Simulation summary

With r2SCAN with spin–orbit coupling, we obtain for holes in CaGeF6 (space group #148) (remark: The holes are so heavy that they may hop rather than move in bands, which the calculation assumes) a thermopower at 600 K for a doping level of 1e+18 cm⁻³ of 968 μV K⁻¹, a thermopower at 600 K for a doping level of 1e+19 cm⁻³ of 770 μV K⁻¹, a thermopower at 600 K for a doping level of 1e+20 cm⁻³ of 572 μV K⁻¹ and a thermopower at 600 K for a doping level of 1e+21 cm⁻³ of 373 μV K⁻¹.

Calculations on holes in SnHgAg2Te2Se2 (space group #5) with r2SCAN with spin–orbit coupling (remark: The undoped crystal's own electrons and holes change the coefficient by 10 μV/K or more up to 10¹⁹ per cm³ at 300 K, up to 10¹⁹ at 600 K and up to 10²⁰ at 900 K, and the second set's often at heavier doping and lower temperature too. Those values, of which some even have their sign reversed, hang on the gap, and on giving electrons and holes the same relaxation time. r2SCAN usually makes a gap too narrow. HSE06 gives these bands a gap of 0.32 eV) yield a thermopower at 900 K for a doping level of 1e+18 cm⁻³ of -86 μV K⁻¹, a thermopower at 900 K for a doping level of 1e+19 cm⁻³ of -37 μV K⁻¹, a thermopower at 900 K for a doping level of 1e+20 cm⁻³ of 214 μV K⁻¹ and a thermopower at 900 K for a doping level of 1e+21 cm⁻³ of 132 μV K⁻¹.

With r2SCAN, we obtain for InIrTiMg (space group #216) a calculated direct gap Eg,dir with spin-orbit coupling included of 1.19 eV.

With PET-OMat-S (machine-learned potential), we obtain for Gd2Co2Pb5Si (space group Amm2) a maximum phonon frequency at Γ (simulation cell) of 380.9 1/cm.

With r2SCAN, we obtain for B2NP (space group #122) (under an applied pressure of 6 GPa) a volumetric change of -2.331 %.

Calculations on orthorhombic VCuLiO4 (temp. 300 K) with r2SCAN yield a median group speed of heat-carrying modes in the direction of poorest heat conduction of 2.3 km s⁻¹.

With r2SCAN, we obtain for NbGdO4 (space group #13) a Gd-site Vzz of -6.69 ×10²¹ V/m², a Gd-site field-gradient asymmetry parameter of 0.69, a modulus of the gadolinium nuclear quadrupole coupling e²Qq/h of 205 MHz, a maximum gadolinium nuclear quadrupole resonance (NQR) frequency of 111 MHz, a Nb-site Vzz of -12.0 ×10²¹ V/m² and a Nb-site field-gradient asymmetry parameter of 0.14.

With r2SCAN, we obtain for Cd substituting for Mg in Mg2Cu3Ge (space group P63/mmc) (1 in 12) a substitutional energy of 0.58 eV.

With r2SCAN, we obtain for PdAu2Zn7 (space group P3m1) a NN Pd–Zn separation of 2.48 Å, a distance between nearest zinc atoms of 2.48 Å and a NN Au–Zn separation of 2.54 Å.

With SevenNet-l3i5 (machine-learned potential), we obtain for Al6NiIrCu4 (space group #99) a lowest q = 0 optical phonon frequency ν_opt (minus sign if imaginary) of 41.47 1/cm.

Calculations on Ru2O3F3 (space group #148) with r2SCAN yield a K/μ of 1.45, a longitudinal sound velocity vL of 5.44 km s⁻¹, a transverse speed of sound of 3.26 km s⁻¹, a Debye sound velocity vD of 3.61 km s⁻¹, a Debye temperature of 463 K and a κph,min of 1.2 W/(m·K).

Calculations on Mn2GeSe4 (space group #62) with r2SCAN yield a total magnetic moment per atom of 0.00 Bohr magnetons per atom.

Calculations on GePTe3 (space group #148) ((0001) in-plane biaxial strain of -1.5%) with rVV10 yield an energy relative to the unstrained structure of 2.919 meV/atom and a ⟨σ∥⟩ (tension positive) of -1.014 GPa.

With HSE06 with spin–orbit coupling, we obtain for electrons as charge carriers in AsSe2 (space group #5) a thermopower at 300 K for a doping level of 1e+18 cm⁻³ of -563 μV K⁻¹, a thermopower at 300 K for a doping level of 1e+19 cm⁻³ of -366 μV K⁻¹, a thermopower at 300 K for a doping level of 1e+20 cm⁻³ of -178 μV K⁻¹ and a thermopower at 300 K for a doping level of 1e+21 cm⁻³ of -58 μV K⁻¹.

Calculations on Nb2TaSi2 (space group #127) with r2SCAN yield a resistivity × MFP, worst axis of 17.0 ×10⁻¹⁶ Ω m².

Calculations on SrB4O7 (space group #31) with r2SCAN yield an elastic shear modulus of 131 GPa, an elastic modulus (E) of 310 GPa, a Poisson's ratio (μ) of 0.18, a density of 4.01 g/cm3, a bulk modulus (K) of 160 GPa and a universal anisotropy index A^U of 0.06. Measurements on it find a density of 4.01 g/cm³ (orthorhombic, single crystal).